Calculated properties

Q: What does r2SCAN+rVV10 give for Fe₂Au₅As₃ (#6)?
A: The net moment is 0.00 μB/formula unit.

Task: estimate the HSE06 result for AgFeClBr₃ (#1).
Answer: net moment 0.00 μB/formula unit

Q: What does r²SCAN give for La₃NiAg (#12)?
A: The net moment is 0.85 μB/formula unit.

Q: What does r2SCAN+U give for FeTa₂S₆ (#1)?
A: The net moment is 0.00 μB/formula unit.

Task: estimate the r²SCAN result for Ca₃LaMnBi₅ (#129).
Answer: net moment 0.00 μB/formula unit

Q: What does r2SCAN+U give for PbTi₂O₆ (#12)?
A: The net moment is 0.00 μB/formula unit.

Task: estimate the r2SCAN+U result for Ni₃O₂(AsO₄) (#2) (remark: the magnetic order is undecided).
Answer: net moment 0.00 μB/formula unit

Q: What does r²SCAN give for Ca₂AlF₈ (#12)?
A: The net moment is 1.00 μB/formula unit.

Task: estimate the r²SCAN result for LiSrYF₆ (#143).
Answer: net moment 0.00 μB/formula unit

Q: What does LAK give for SrBe₂P₂ (#164)?
A: The net moment is 0.00 μB/formula unit.

Task: estimate the r2SCAN+U result for magnesium dimolybdate (#148).
Answer: net moment 0.00 μB/formula unit

Task: estimate the PBE result for Sc₂Ni₃Si₄ (#64).
Answer: net moment 0.00 μB/formula unit